formula  symmetry  experiment  functional  remark  result
CaCuF4  No. 88  -  r2SCAN+U  -  energy above hull 72 meV/atom; density 3.89 g/cm³
AgGaGe2Se6  No. 9  AgGaGe2Se6 (orthorhombic, Fdd2): density = 4.959 g/cm³ (calculated from X-ray cell)  r2SCAN+rVV10  -  energy above hull 18 meV/atom; cohesive energy 3.43 eV/atom; density 5.02 g/cm³
K3PmDy2Se6  No. 12  -  r2SCAN+rVV10  4f levels left out  energy above hull 2 meV/atom; density 5.07 g/cm³
NaIrCdH6  No. 216  -  r²SCAN  -  energy above hull 0.0 meV/atom; cohesive energy 2.85 eV/atom; density 6.61 g/cm³; formation energy with spin-orbit coupling -0.265 eV/atom
CsBaPuO4  No. 107  -  r²SCAN  -  energy above hull 18 meV/atom; cohesive energy 5.30 eV/atom; density 7.02 g/cm³; formation energy with spin-orbit coupling -2.868 eV/atom
Ti2Ni2GaSb  No. 122  -  r²SCAN  -  energy above hull 0.0 meV/atom; cohesive energy 4.66 eV/atom; density 6.97 g/cm³; formation energy with spin-orbit coupling -0.650 eV/atom
CaAg2O4  I41/a  -  r²SCAN  -  energy above hull 0.0 meV/atom; cohesive energy 3.85 eV/atom; density 5.99 g/cm³
KAg2CuSe2  No. 12  -  r²SCAN  -  energy above hull 27 meV/atom; cohesive energy 3.09 eV/atom; density 5.81 g/cm³